Simulation summary

According to AMSET without the carriers' screening of phonons (r2SCAN's bands fitted to HSE06's, with spin-orbit coupling), Cd4Te2SeS [I-42m] has a share of polar phonons in the pure crystal's scattering of holes at 600 K of 95 %, a ratio of the best axis's peak power factor with holes at 600 K by AMSET to the worst axis's at that doping of 1.4, a peak power factor with holes at 600 K by AMSET along the best axis of 8.5 μW/(cm K²), a conductivity with 10¹⁹ holes per cm³ at 600 K by AMSET of 26 S/cm and a mobility with 10¹⁹ holes per cm³ at 600 K by AMSET of 17 cm²/(V s).
According to AMSET without the carriers' screening of phonons (r2SCAN's bands fitted to HSE06's, with spin-orbit coupling), wurtzite-derived Mg2SbN3 [Cmc21] has a share of polar phonons in the pure crystal's scattering of holes at 600 K of 76 %, a ratio of the best axis's peak power factor with holes at 600 K by AMSET to the worst axis's at that doping of 4.2, a peak power factor with holes at 600 K by AMSET along the best axis of 7.5 μW/(cm K²), a conductivity with 10¹⁹ holes per cm³ at 600 K by AMSET of 8 S/cm and a mobility with 10¹⁹ holes per cm³ at 600 K by AMSET of 5 cm²/(V s).